HSE06 gives NbRh₂Al₃ [P4/mmm, #123] an average volume per atom of 14 A^3/atom.
r2SCAN+rVV10 predicts that Rb3Ho3PaS8 [R-3m] has a mn* parallel to the (001) plane of 0.76 m0 and an effective electron mass in the c direction of 0.80 m0.
r2SCAN+rVV10 predicts that Fd-3m ZrW2(110) on Fd-3m Ca2Ta2O7(110) has a minimum atom–atom distance between film and substrate of 1.85 Å and an interface dipole of 0.28 eV.
r2SCAN+rVV10 gives C₁₂H₈CuN₆O₇ [C2/c, #15] a B/G ratio of 2.56, a speed of sound (longitudinal) of 4.02 km/s, a transverse sound velocity of 2.04 km/s, a mean acoustic wave velocity of 2.28 km/s, a characteristic Debye temperature Θ of 313 K and a κ_min of 0.95 W m⁻¹ K⁻¹.
r2SCAN gives CoPdIn₂ [P4/mmm, #123] a worst-axis ρ0λ of 18.8 ×10⁻¹⁶ Ω m² and a spin polarization P of the electric current of 51 %.
r2SCAN with hybrid band edges gives a 4H-SiC channel with an a-Si₀.₆B₀.₄O₁.₈ dielectric (remark: a learned potential made the glass; this method failed a lab check: barrier for electrons) a conduction band offset (Si₀.₆B₀.₄O₁.₈ minus 4H-SiC) of 3.372 eV.
r2SCAN+rVV10 gives CaIn₄SnSe₈ [R3m, #160] an elastic constant C11 of 70.5 GPa, an elastic constant C12 of 44.7 GPa, an elastic constant C13 of 44.9 GPa, an elastic constant C33 of 67.0 GPa, an elastic constant C44 of 5.2 GPa and an elastic constant C14 of 5.4 GPa.
LDA gives the (0001) surface of Pt7Pd2 [P-31m] (20.3 Å film) an average DOS within approximately ±0.2 eV of the Fermi level of 2.018 states/eV per atom.
r2SCAN+rVV10 predicts that PdCoO₂(011̄2) on a VH₂(110) substrate has a work of separation W_sep of 2.75 J/m², a minimum atom–atom distance between film and substrate of 1.81 Å and a Φ(PdCoO₂) − Φ(VH₂) of 1.32 eV.
r2SCAN+rVV10 predicts that HfSn₂S₆ [R3̄, #148] (at a pressure of 1 GPa) has a calculated Eg of 0.8 eV.
r2SCAN gives Sr2Pd3GaSi4 [P-4m2] a real part of the dielectric constant at a wavelength of 633 nm of -4.3 and an imaginary part of the dielectric function at 633 nm of 12.
LDA predicts that Li5RhO4 [C2/m] has an average DOS within approximately ±0.2 eV of the Fermi level of 0.481 states/eV per atom, a near-EF spin polarization of -98.12 % and a maximum site-projected spin moment of 1.212 μ_B.
r2SCAN predicts that cristobalite-type boron phosphate [I4̄, #82] has a principal EFG component Vzz at the B site of -0.074 ×10²¹ V/m², an EFG asymmetry parameter η at the B site of 0.00, an absolute value of the nuclear quadrupole coupling constant of boron of 0.072 MHz, a highest-frequency B NQR line of 0.036 MHz, a principal EFG component Vzz at the P site of -0.46 ×10²¹ V/m² and an EFG asymmetry parameter η at the P site of 0.00.
r2SCAN gives strontium nitride chloride (Sr₂NCl) [R3̄m, #166] an optical dielectric constant of 4.29, an ionic dielectric constant of 9.38, a refractive index n of 2.07, an optical anisotropy Δn of 0.095, an electronic zero-frequency reflectivity R(0) of 0.122 and a clamped-ion polarisability of 11.5 Å³ per formula unit.
TASK predicts that NbIBr₂Cl [Immm, #71] has a calculated Eg of 1.3 eV.
Measurements on Al2SiO5 (Pnma) find a formation enthalpy of -2586.7 kJ/mol (sillimanite, 298 K). r2SCAN gives sillimanite (Al₂SiO₅) a ΔHf of -3.2 eV/atom.
r2SCAN predicts that the 119Sn nuclear gamma resonance (NGR) spectrum of Ca₂Pd₃AuSn₄ [P4̄m2, #115] has a site-averaged isomer shift δIS (CaSnO₃ or SnO₂ reference) of 1.81 mm/s.
r2SCAN with HSE06 band edges gives Si replacing Ga (SiGa) in beta-digallium triselenide [Cc, #9] (Wyckoff position 4a at (0, 0.09, 0), chemical potentials most favourable to the defect) (remark: further charges may be stable) a formation energy (charge +1, Fermi level at VBM) of -0.44 eV and a formation energy (charge -1, Fermi level at VBM) of 3.13 eV.
r2SCAN gives Ag₅F₆ [C2/m, #12] a number of electrons in occupied 4d states per Ag atom of 9.8, an occupied Ag 4d band centre relative to EF of -1.72 eV, a number of electrons in occupied 2p states per F atom of 5.7 and an occupied F 2p band centre relative to EF of -4.08 eV.
r2SCAN predicts that Y₃ZnAl₂ [P3̄m1, #164] has an avg. Bader charge (Y) of 1.39 e, an avg. Bader charge (Zn) of -1.18 e and an avg. Bader charge (Al) of -1.50 e.
r2SCAN gives Rb4P2O7 [P63/mmc] an average volume per atom of 19 A^3/atom.
r2SCAN gives a statistically disordered mixed crystal of YV₀.₇₅P₀.₂₅O₄ [I4₁/amd, #141] a ΔHf of -3.3 eV/atom.
r2SCAN+U predicts that KMnMo₂O₈ [P1̄, #2] has an electron density-of-states effective mass of 11 m0, a conduction band effective density of states Nc at 300 K of 9.5e+20 cm⁻³, an energy distance to the next-lowest conduction band with the same spin orientation of 1.32 eV, a hole eff. mass of 5.2 m0, a valence band DOS mass of 5.7 m0 and a NV (300 K) of 3.4e+20 cm⁻³.
Boltzmann equation in r2SCAN, with Bi's mass set to 52.2 gives GdBiTe [P4/nmm, #129] (temperature: 300, grain: 50, mass of: Bi, mass: 52.2) (remark: without scattering by electrons or spins; metallic, and in good metals electrons carry most of the heat; the lattice part leaves out scattering by electrons, so may be too high) an average lattice thermal conductivity at 300 K (BTE, r2SCAN) with the atomic mass of one element changed of 6.20 W m⁻¹ K⁻¹, a largest eigenvalue of κ_lat (r2SCAN, phonon BTE, T = 300 K, one element's mass altered) of 8.38 W m⁻¹ K⁻¹, a minimum over directions of the lattice thermal conductivity κl at 300 K from r2SCAN Boltzmann transport with mass substitution on one element of 1.85 W m⁻¹ K⁻¹, a ratio of maximum to minimum directional lattice thermal conductivity at 300 K from the Boltzmann transport equation with r2SCAN and an altered atomic mass for one element of 4.54, a mean phonon thermal conductivity of the isotopically pure crystal at 300 K from the Boltzmann transport equation in r2SCAN, with the mass of one element altered of 6.26 W m⁻¹ K⁻¹ and a r2SCAN phonon thermal conductivity in the a direction at 300 K from Boltzmann transport theory with one element's mass artificially altered of 8.38 W m⁻¹ K⁻¹.
r2SCAN+D3(BJ) predicts that 3R-WS2 [R3m] (+1.2% uniaxial strain along [1-100]) has an elastic strain energy of 1.864 meV per atom and a longitudinal stress in uniaxial tension (+) or compression (−) of 2.802 GPa.
r2SCAN predicts that TaNiCo [P63/mmc] has an average volume per atom of 13 A^3/atom.
r2SCAN gives GdTa₃O₉ [P1̄, #2] a hole effective mass mh* at 16° to the [110] axis of 3.4 m0, a hole effective mass mh* at 5° to the [101̄] axis of 6.0 m0 and an effective hole mass along a direction tilted 31° from the normal to the b–c plane of 8.7 m0.
G0W0@r2SCAN (with r2SCAN's spin-orbit coupling added) gives Bi₂OSe₂ [P4/nmm, #129] a calculated lowest direct G₀W₀ quasiparticle gap including SOC of 0.67 eV and a calculated Eg,dir − Eg (G0W0+SOC) of 0.00 eV.
r2SCAN+rVV10 gives NaCl(100) on a Sm₂O₂Te(102) substrate a work of separation W_sep of 0.705 J/m², a minimum atom–atom distance between film and substrate of 2.33 Å and an interface dipole of -0.466 eV.
r2SCAN+rVV10 predicts that C₁₂H₁₂AgK₅N₂O₂₂S₄ [P1̄, #2] has a formation energy relative to the convex hull of 274 meV per atom, a cohesion energy of 4.60 eV/atom and a calculated density of 2.41 g/cm3.
r2SCAN gives SrBAsO5 [P3121] a ΔHf of -2.4 eV/atom.
r2SCAN predicts that FeAl3 [Cmcm] has a Fermi-level DOS projected onto Fe 3d orbitals (per eV per Fe atom) of 0.79 and a Fermi-level DOS projected onto Al 3p orbitals (per eV per Al atom) of 0.15.